First-principles data

When Ir8MgY3 (space group R3m) is calculated with DFT-r2SCAN, the ΔE_hull is 7 meV/atom, the E_coh is 6.65 eV per atom, the DOS at the Fermi level is 0.80 per eV per atom, the bare linear specific-heat coefficient γb is 22.7 mJ/(mol K²), the theoretical density is 14.45 g cm⁻³ and the ΔEf with SOC is -0.741 eV per atom.
We ran DFT-r2SCAN on Cu2Co2Ca3As4 (space group P-3m1) and found that its ΔE_hull is 39 meV/atom, its E_coh is 3.93 eV per atom, its DOS at the Fermi level is 0.32 per eV per atom, its bare linear specific-heat coefficient γb is 8.4 mJ/(mol K²) and its theoretical density is 5.18 g cm⁻³.
When Ga9ZrY2 (space group P4/mmm) is calculated with DFT-r2SCAN, the ΔE_hull is 45 meV/atom, the E_coh is 3.81 eV per atom, the DOS at the Fermi level is 0.33 per eV per atom, the bare linear specific-heat coefficient γb is 9.4 mJ/(mol K²) and the theoretical density is 6.74 g cm⁻³.
We ran DFT-r2SCAN on PuTlO (space group P4/nmm) and found that its ΔE_hull is 1 meV/atom, its E_coh is 4.72 eV per atom, its DOS at the Fermi level is 0.87 per eV per atom, its bare linear specific-heat coefficient γb is 6.15 mJ/(mol K²), its theoretical density is 11.7 g cm⁻³ and its ΔEf with SOC is -2.016 eV per atom.
When Cu2PtSi (space group Immm) is calculated with DFT-r2SCAN, the ΔE_hull is 80 meV/atom, the E_coh is 4.80 eV per atom, the DOS at the Fermi level is 0.26 per eV per atom, the bare linear specific-heat coefficient γb is 2.48 mJ/(mol K²), the theoretical density is 11.48 g cm⁻³ and the ΔEf with SOC is -0.252 eV per atom.
We ran DFT-r2SCAN on Pt2IrFe (space group Cmmm) and found that its ΔE_hull is 70 meV/atom, its E_coh is 5.96 eV per atom, its DOS at the Fermi level is 0.77 per eV per atom, its bare linear specific-heat coefficient γb is 7.28 mJ/(mol K²), its theoretical density is 18.4 g cm⁻³ and its ΔEf with SOC is -0.161 eV per atom.
When Ag3Te2Se4 (space group C2/m) is calculated with r2SCAN+rVV10, the ΔE_hull is 61 meV/atom, the E_coh is 2.83 eV per atom, the DOS at the Fermi level is 0.32 per eV per atom, the bare linear specific-heat coefficient γb is 6.75 mJ/(mol K²), the theoretical density is 6.61 g cm⁻³ and the ΔEf with SOC is -0.016 eV per atom.
We ran DFT-r2SCAN on Ta6CN2 (space group P-31m) and found that its ΔE_hull is 21 meV/atom, its E_coh is 8.12 eV per atom, its DOS at the Fermi level is 0.30 per eV per atom, its bare linear specific-heat coefficient γb is 6.30 mJ/(mol K²), its theoretical density is 15.46 g cm⁻³ and its ΔEf with SOC is -0.914 eV per atom.
When Y2AgHg (space group Fm-3m) is calculated with DFT-r2SCAN, the ΔE_hull is 0.0 meV/atom, the E_coh is 3.36 eV per atom, the DOS at the Fermi level is 0.75 per eV per atom, the bare linear specific-heat coefficient γb is 7.04 mJ/(mol K²), the theoretical density is 8.20 g cm⁻³ and the ΔEf with SOC is -0.502 eV per atom.
We ran DFT-r2SCAN on Mn12Ti (space group P-4m2) and found that its ΔE_hull is 99 meV/atom, its E_coh is 3.27 eV per atom, its DOS at the Fermi level is 0.44 per eV per atom, its bare linear specific-heat coefficient γb is 13.4 mJ/(mol K²) and its theoretical density is 6.05 g cm⁻³.
We ran DFT-r2SCAN on SnY6P3S2 (space group C2/m) and found that its ΔE_hull is 55 meV/atom, its E_coh is 5.51 eV per atom, its DOS at the Fermi level is 0.26 per eV per atom, its bare linear specific-heat coefficient γb is 7.4 mJ/(mol K²), its theoretical density is 4.75 g cm⁻³ and its ΔEf with SOC is -1.845 eV per atom.
We ran DFT-r2SCAN on GaPt6Mo (space group P4/mmm) and found that its ΔE_hull is 49 meV/atom, its E_coh is 5.67 eV per atom, its DOS at the Fermi level is 0.53 per eV per atom, its bare linear specific-heat coefficient γb is 9.92 mJ/(mol K²), its theoretical density is 18.3 g cm⁻³ and its ΔEf with SOC is -0.330 eV per atom.
When Ni4NdSi (space group Cmmm) is calculated with DFT-r2SCAN, the ΔE_hull is 0.0 meV/atom, the DOS at the Fermi level is 0.64 per eV per atom, the bare linear specific-heat coefficient γb is 9.00 mJ/(mol K²) and the theoretical density is 8.16 g cm⁻³.
When Zn6PdTi3 (space group P2_1/m) is calculated with DFT-r2SCAN, the ΔE_hull is 105 meV/atom, the E_coh is 2.95 eV per atom, the DOS at the Fermi level is 0.47 per eV per atom, the bare linear specific-heat coefficient γb is 11.0 mJ/(mol K²) and the theoretical density is 7.19 g cm⁻³.
When GaCo2FeN (space group P4/mmm) is calculated with DFT-r2SCAN, the ΔE_hull is 269 meV/atom, the E_coh is 4.43 eV per atom, the DOS at the Fermi level is 0.38 per eV per atom, the bare linear specific-heat coefficient γb is 4.50 mJ/(mol K²) and the theoretical density is 8.15 g cm⁻³.
We ran r2SCAN+rVV10 on Mn3LiSe2S4 (space group P-3m1) and found that its ΔE_hull is 28 meV/atom, its E_coh is 3.86 eV per atom, its DOS at the Fermi level is 0.33 per eV per atom, its bare linear specific-heat coefficient γb is 7.7 mJ/(mol K²) and its theoretical density is 4.22 g cm⁻³.
We ran DFT-r2SCAN on VMgB4 (space group Immm) and found that its ΔE_hull is 41 meV/atom, its E_coh is 5.65 eV per atom, its DOS at the Fermi level is 0.08 per eV per atom, its bare linear specific-heat coefficient γb is 1.20 mJ/(mol K²) and its theoretical density is 3.81 g cm⁻³.
We ran DFT-r2SCAN on Sn3Ca2Sr5N2 (space group Cmmm) and found that its ΔE_hull is 14 meV/atom, its E_coh is 3.55 eV per atom, its DOS at the Fermi level is 0.18 per eV per atom, its bare linear specific-heat coefficient γb is 5.0 mJ/(mol K²), its theoretical density is 4.51 g cm⁻³ and its ΔEf with SOC is -0.839 eV per atom.
We ran DFT-r2SCAN on Rh3La7 (space group P6_3mc) and found that its ΔE_hull is 0.0 meV/atom, its E_coh is 4.96 eV per atom, its DOS at the Fermi level is 1.04 per eV per atom, its bare linear specific-heat coefficient γb is 24.6 mJ/(mol K²) and its theoretical density is 7.24 g cm⁻³.
When PuULa2N4 (space group P2/m) is calculated with DFT-r2SCAN, the ΔE_hull is 0.0 meV/atom, the E_coh is 6.07 eV per atom, the DOS at the Fermi level is 0.45 per eV per atom, the bare linear specific-heat coefficient γb is 8.56 mJ/(mol K²), the theoretical density is 10.33 g cm⁻³ and the ΔEf with SOC is -1.629 eV per atom.
When NbAuS3 (space group Cmcm) is calculated with DFT-r2SCAN, the ΔE_hull is 53 meV/atom, the E_coh is 4.48 eV per atom, the DOS at the Fermi level is 0.019 per eV per atom, the bare linear specific-heat coefficient γb is 0.20 mJ/(mol K²), the theoretical density is 6.86 g cm⁻³ and the ΔEf with SOC is -0.723 eV per atom.
We ran DFT-r2SCAN on SnFe (space group C2/m) and found that its ΔE_hull is 139 meV/atom, its E_coh is 3.82 eV per atom, its DOS at the Fermi level is 0.48 per eV per atom, its bare linear specific-heat coefficient γb is 2.28 mJ/(mol K²), its theoretical density is 8.12 g cm⁻³ and its ΔEf with SOC is 0.141 eV per atom.
We ran DFT-r2SCAN on GaAg2SrGe (space group I4mm) and found that its ΔE_hull is 30 meV/atom, its E_coh is 3.21 eV per atom, its DOS at the Fermi level is 0.37 per eV per atom, its bare linear specific-heat coefficient γb is 4.30 mJ/(mol K²) and its theoretical density is 6.86 g cm⁻³.
We ran DFT-r2SCAN on Cu3Zr (space group Pmmn) and found that its ΔE_hull is 45 meV/atom, its E_coh is 4.48 eV per atom, its DOS at the Fermi level is 0.57 per eV per atom, its bare linear specific-heat coefficient γb is 5.40 mJ/(mol K²) and its theoretical density is 8.25 g cm⁻³.
When Fe8V4La (space group I4/mmm) is calculated with DFT-r2SCAN, the ΔE_hull is 133 meV/atom, the E_coh is 4.59 eV per atom, the DOS at the Fermi level is 0.46 per eV per atom, the bare linear specific-heat coefficient γb is 14.0 mJ/(mol K²) and the theoretical density is 7.20 g cm⁻³.
When PdNiSrAs2 (space group I4/mmm) is calculated with DFT-r2SCAN, the ΔE_hull is 0.0 meV/atom, the E_coh is 4.07 eV per atom, the DOS at the Fermi level is 0.45 per eV per atom, the bare linear specific-heat coefficient γb is 5.30 mJ/(mol K²) and the theoretical density is 7.28 g cm⁻³.
We ran DFT-r2SCAN on CuRh2MgY4 (space group P4/mmm) and found that its ΔE_hull is 88 meV/atom, its E_coh is 4.60 eV per atom, its DOS at the Fermi level is 0.59 per eV per atom, its bare linear specific-heat coefficient γb is 11.20 mJ/(mol K²) and its theoretical density is 6.27 g cm⁻³.
We ran r2SCAN+U on Ce2Na5F12 (space group C2/m) and found that its ΔE_hull is 56 meV/atom, its DOS at the Fermi level is 0.56 per eV per atom, its bare linear specific-heat coefficient γb is 25.1 mJ/(mol K²) and its theoretical density is 3.97 g cm⁻³.
When CaMg3Cu2 (space group P6/mmm) is calculated with DFT-r2SCAN, the ΔE_hull is 59 meV/atom, the E_coh is 2.57 eV per atom, the DOS at the Fermi level is 0.46 per eV per atom, the bare linear specific-heat coefficient γb is 6.48 mJ/(mol K²) and the theoretical density is 3.22 g cm⁻³.
We ran DFT-r2SCAN on In2Ir4Mg2B (space group I4/mmm) and found that its ΔE_hull is 39 meV/atom, its E_coh is 5.15 eV per atom, its DOS at the Fermi level is 0.25 per eV per atom, its bare linear specific-heat coefficient γb is 5.31 mJ/(mol K²), its theoretical density is 12.83 g cm⁻³ and its ΔEf with SOC is -0.367 eV per atom.
When Zn2Cu4MgSc (space group P4/mmm) is calculated with DFT-r2SCAN, the ΔE_hull is 85 meV/atom, the E_coh is 3.19 eV per atom, the DOS at the Fermi level is 0.38 per eV per atom, the bare linear specific-heat coefficient γb is 7.20 mJ/(mol K²) and the theoretical density is 6.71 g cm⁻³.
When Al4Au3NiLa2 (space group P-4m2) is calculated with DFT-r2SCAN, the ΔE_hull is 50 meV/atom, the E_coh is 4.46 eV per atom, the DOS at the Fermi level is 0.57 per eV per atom, the bare linear specific-heat coefficient γb is 13.5 mJ/(mol K²), the theoretical density is 8.56 g cm⁻³ and the ΔEf with SOC is -0.776 eV per atom.